Within r2SCAN+rVV10, (NF4)(BF4) (Pbcm) is found to have an elastic modulus c44 of 19.8 GPa, an elastic modulus c55 of 9.1 GPa and an elastic modulus c66 of 14.5 GPa. CaGe3Ir6Si (P-6m2, no. 187) was studied in r2SCAN, where its avg. Bader charge (Ca) equals 1.42 e, its avg. Bader charge (Ir) equals -0.70 e, its avg. Bader charge (Ge) equals 0.42 e and its avg. Bader charge (Si) equals 1.54 e.